Crystal & Space group & Theory & Remark & Result \\
\hline
LaSc3S6 & P21/m, #11 & r2SCAN + spin-orbit coupling & The undoped crystal's own electrons and holes change the coefficient by 10 μV/K or more up to 10¹⁸ per cm³ at 900 K, and the second set's often at heavier doping and lower temperature too. Those values hang on the gap, and on giving electrons and holes the same relaxation time. r2SCAN usually makes a gap too narrow. HSE06 gives these bands a gap of 1.45 eV & undoped Seebeck coefficient (600 K) 106 μV/K; undoped Seebeck coefficient (900 K) 50 μV/K \\
LiInRh4O8 & F-43m & r2SCAN + spin-orbit coupling & The undoped crystal's own electrons and holes change the coefficient by 10 μV/K or more up to 10¹⁸ per cm³ at 600 K and up to 10²⁰ at 900 K, and the second set's often at heavier doping and lower temperature too. Those values, of which some even have their sign reversed, hang on the gap, and on giving electrons and holes the same relaxation time. r2SCAN usually makes a gap too narrow. HSE06 gives these bands a gap of 2.36 eV & undoped Seebeck coefficient (600 K) -685 μV/K; undoped Seebeck coefficient (900 K) -490 μV/K \\
Mg2HfZrN4 & P2/m, #10 & r2SCAN + spin-orbit coupling & - & undoped Seebeck coefficient (best conducting, 900 K) -444 μV/K; undoped Seebeck coefficient (second, 900 K) -442 μV/K; undoped Seebeck coefficient (third, 900 K) -327 μV/K \\
La4N2Se2S & C2/m, #12 & r2SCAN + spin-orbit coupling & The undoped crystal's own electrons and holes change the coefficient by 10 μV/K or more up to 10¹⁸ per cm³ at 900 K, and the second set's often at heavier doping and lower temperature too. Those values hang on the gap, and on giving electrons and holes the same relaxation time. r2SCAN usually makes a gap too narrow. HSE06 gives these bands a gap of 1.62 eV & undoped Seebeck coefficient (best conducting, 600 K) -862 μV/K; undoped Seebeck coefficient (best conducting, 900 K) -652 μV/K; undoped Seebeck coefficient (second, 600 K) 1076 μV/K; undoped Seebeck coefficient (second, 900 K) 726 μV/K; undoped Seebeck coefficient (third, 600 K) 123 μV/K; undoped Seebeck coefficient (third, 900 K) 134 μV/K \\